{"formula": "monoclinic zirconia", "sg": "P21/c", "case": "O monovacancy complexed with Ca on the Zr site (V_O–Ca_Zr)", "xc": "DFT (r2SCAN)", "metastable charge-state transition level (+/0) referenced to the VBM [eV]": -0.03}
{"formula": "wurtzite AlN", "sg": "P63mc", "case": "Be on Al's site next to interstitial H", "xc": "hybrid DFT (HSE06)", "metastable charge-state transition level (-/2-) referenced to the VBM [eV]": 2.95, "metastable charge-state transition level (-/2-) under the CBM [eV]": 2.65}
{"formula": "cadmium telluride", "case": "Cd monovacancy complexed with Ga on the Cd site (V_Cd–Ga_Cd)", "xc": "DFT (r2SCAN)", "metastable charge-state transition level (+/0) referenced to the VBM [eV]": -0.10, "metastable charge-state transition level (0/-) referenced to the VBM [eV]": 0.13}
{"formula": "wurtzite BeO", "sg": "P63mc", "case": "B on Be's site next to a vacancy of O", "xc": "hybrid DFT (HSE06)", "remark": "B_Be–v_O(-5) can rearrange into a lower defect; B_Be–v_O(-5) is lower with its parts further apart; some electrons of B_Be–v_O(-5) may be the host's own; B_Be–v_O(-5) may not be converged; B_Be–v_O can rearrange into a lower defect", "metastable charge-state transition level (4-/5-) referenced to the VBM [eV]": 8.86, "metastable charge-state transition level (4-/5-) under the CBM [eV]": 0.71}
{"formula": "tetragonal hafnium silicate", "sg": "I41/amd", "case": "Y on the Hf site complexed with N on the O site (Y_Hf–N_O)", "xc": "DFT (r2SCAN)", "remark": "N_O–Y_Hf(+4) may not be converged; the host may rearrange around N_O–Y_Hf(+4)", "metastable charge-state transition level (4+/3+) referenced to the VBM [eV]": 0.46}
{"formula": "ordered Hf0.5Zr0.5O2", "sg": "Pc", "case": "Ta on the Hf site complexed with Al on the Hf site (Ta_Hf–Al_Hf), an ordered alloy", "xc": "DFT (r2SCAN)", "remark": "some electrons of Al_Hf–Ta_Hf(-4) may be the host's own; Al_Hf–Ta_Hf(-4) may not be converged", "metastable charge-state transition level (3-/4-) referenced to the VBM [eV]": 4.34}
{"formula": "HfO2", "sg": "Pca21", "case": "Ti on Hf's site next to a vacancy of Hf", "xc": "DFT (r2SCAN)", "remark": "Ti_Hf–v_Hf can rearrange into a lower defect", "metastable charge-state transition level (2-/3-) referenced to the VBM [eV]": 1.22}
{"formula": "α-quartz silica", "case": "As on the Si site (As_Si)", "xc": "PBE0", "metastable charge-state transition level (+/0) referenced to the VBM [eV]": 4.84, "metastable charge-state transition level (0/-) referenced to the VBM [eV]": 4.72}